Simulation summary

## orthorhombic Cs2CdCrS4 [Fddd, #70]
r2SCAN+rVV10 results
VB1–VB2 splitting in the spin channel of the VBM: 0.00 eV

## trigonal Li2ZrF6 [P-31m, #162]
HSE06+BSE results
binding energy E_bind of the lowest momentum-direct exciton: 3.248 eV
E_opt (first bright exciton): 6.438 eV
RI at 589 nm (incl. excitons): 1.597

## orthorhombic InVO3 [Pnma, #62]
r2SCAN+U results
D_calc: 6.54 g/cc
energy above the convex hull of competing phases: 56 meV atom⁻¹

## tetragonal NiCoS2 [P-4m2, #115], uniaxial strain ε = +1% along [100]
rVV10 results
total magnetic moment per atom: 0.00 μB/atom

## tetragonal Ba2CuPuO6 [I4/m, #87]
r²SCAN results
average volume per atom: 14.5 Å³/atom

## cubic Rb2UPuSe6 [Fm-3m, #225]
HSE06 results
calculated single-spin-channel band gap: 1.80 eV

## BaMnCoP2, (100) film, about 8 Å thick
r²SCAN results
remark: doubtful
total magnetic moment per atom: 0.54 μB/atom

## monoclinic Cs2Zn2Si8O19 [C2, #5]
r²SCAN results
energy above the ground-state hull: 9 meV atom⁻¹
cohesion energy: 5.86 eV/atom
D_calc: 3.52 g/cc

## In3Ga5O12 [Ia-3d], neutral Ga vacancy, site 24d at 0.38 0 0.25, Ga-rich
r²SCAN results
formation energy before geometry optimization: 9.76 eV
change in total magnetization: 1 μB

## rhombohedral KScSSe [R3m, #160]
SevenNet-l3i5 (machine-learned potential) results
elastic constant C44: 26.41 GPa
Poisson's ratio ν_H in the Hill approximation: 0.261
polycrystalline longitudinal sound velocity: 4.973 km s⁻¹
v_t (polycrystal): 2.830 km s⁻¹
θ_D from elastic constants: 321.6 K

## Pb4CdS2Se3 [R3m], at 4 GPa
GW (G₀W₀@r2SCAN) results
calculated bandgap energy: 0.65 eV

## monoclinic PdSeO4 [C2/c, #15]
r²SCAN results
energy above the ground-state hull: 77 meV atom⁻¹
cohesion energy: 3.55 eV/atom
D_calc: 4.49 g/cc

## Ba2FeTeO6 [C2/m]
r2SCAN+U results
maximum spin moment within an atomic sphere: 3.39 μB

## orthorhombic RbK2I3(010) [Immm, #71], film 10.7 angstroms in thickness
PBEsol results
surface electron affinity: 1.71 eV

## trigonal MgIn2C2 [P-3m1, #164]
G0W0 with the Wannier-Mott model (from r2SCAN) results
remark: with the binding by the Wannier-Mott model
calculated G0W0+BSE optical gap: 0.40 eV
energy of the lowest-lying direct excitonic state at the G₀W₀+BSE level: 0.40 eV

## orthorhombic In2AlN3 [Cmc2_1, #36]
r²SCAN results
average ħω_LO: 78 meV

## tetragonal Cs2SeCl4 [I4/mmm, #139]
r2SCAN+rVV10 results
Cs 5p orbital occupancy per atom: 6.0
VBM-referenced center of mass of the occupied Cs 5p partial DOS: -7.05 eV
Se 4p orbital occupancy per atom: 3.7
Cl 3p orbital occupancy per atom: 5.5
VBM-referenced center of mass of the occupied Cl 3p partial DOS: -2.30 eV

## orthorhombic CsLiPu2S4 [Cmcm, #63]
r2SCAN+rVV10 results
Pu magnetic moment: 4.72 μB

## cubic Cs2RbRuCl6 [Fm-3m, #225]
r2SCAN+rVV10 results
electron effective mass m*: 8.20 m₀

## monoclinic SrAuScS3 [P2_1/m, #11], 600 K
r²SCAN results
median group velocity of heat-carrying phonons along the direction of lowest thermal conductivity: 1.1 km s⁻¹
median lifetime of heat-carrying phonons along the direction of lowest thermal conductivity: 4.3 ps

## trigonal KCdZn2(BO3)2F [P-31c, #163]
r2SCAN shifted to the HSE06 gap results
zero-frequency electronic refractive index: 1.65
clamped-ion dielectric permittivity ε(∞): 2.74
refractive index at 589 nm: 1.67
long-wavelength Δn: 0.069
birefringence value (Δn) at λ = 589 nm: 0.074
V_d: 54

## rhombohedral YbOCl [R-3m, #166], 600 K
r2SCAN+rVV10 results
κ_L,a: 8.6 W/mK
lattice thermal conductivity along the b axis: 8.6 W/mK
κ_L along c: 0.79 W/mK

## LaYMn2Os2P4 [C222]
PBEsol results
lowest q = 0 optical phonon frequency ν_opt (minus sign if imaginary): 87.00 1/cm

## ZnBeTe2 [Pmn21]
r2SCAN+rVV10 results
per-axis rms displacement of Zn atoms from equilibrium at 298 K: 0.112 Å
per-axis rms displacement of Be atoms from equilibrium at 298 K: 0.107 Å
per-axis rms displacement of Te atoms from equilibrium at 298 K: 0.092 Å

## orthorhombic Sc2Co3Si4 [Cmce, #64]
r²SCAN results
unscreened Drude plasma frequency ħω_p: 3.05 eV
smallest eigenvalue of the unscreened plasma frequency tensor: 2.71 eV
lowest bulk plasmon energy: 19.22 eV
solar absorptance of an opaque sample: 47 %
visible light transmittance of a 10 nm film: 29 %
width of the hyperbolic region: 0.00 eV

## orthorhombic La2ScNiIr2Sn3 [Amm2, #38]
r²SCAN results
minimum Ni–Sn interatomic distance: 2.67 Å
minimum Ir–Sn interatomic distance: 2.73 Å
minimum Sc–Ir interatomic distance: 2.81 Å
minimum La–Ni interatomic distance: 3.12 Å

## tetragonal SnPb2Si13 [P-42m, #111]
HSE06 results
calculated bandgap energy: 0.23 eV

## orthorhombic Ra2Sc2O5 [Pbam, #55]
r²SCAN results
average volume of radium atoms by Bader partitioning: 26.4 Å³
average volume of scandium atoms by Bader partitioning: 9.5 Å³
average volume of oxygen atoms by Bader partitioning: 15.2 Å³

## tetragonal CoFeAlO4 [P4_1, #76]
HSE06 results
calculated bandgap energy: 2.53 eV

## β-MgMoO4, N atom occupying an O lattice site (N_O), 4i site at (0.14, 0, 0.04), under the growth conditions most favorable for the defect
r2SCAN with HSE06 band edges results
defect formation energy at the valence band maximum (q = +1): 3.01 eV
defect formation energy at the valence band maximum (q = 0): 3.92 eV
defect formation energy at the valence band maximum (q = -1): 5.90 eV

## Ca2BiGaO6 [P21/c], N on O's site, site 4e at 0.36 0.21 0.05
r2SCAN with HSE06 band edges results
no-phonon line energy for hole trapping by the defect in charge state -1: 2.32 eV
Franck–Condon shift for hole capture at charge -1: 0.78 eV
mean phonon energy of the q → q + 1 hole-capture transition with q = -1: 51 meV
lower-bound estimate of the Huang–Rhys parameter S for hole trapping in charge state -1: 15.4
classical hole capture barrier (q = -1): 0.77 eV
PL peak position for radiative hole capture by the -1 charge state: 1.54 eV

## rhombohedral MgAg2Zn9 [R-3m, #166]
r²SCAN results
shear modulus G: 51.4 GPa
modulus of elasticity in tension: 130 GPa
Poisson's ratio σ: 0.26
D_calc: 7.49 g/cc
bulk modulus (K): 91.2 GPa
universal anisotropy index A^U: 0.04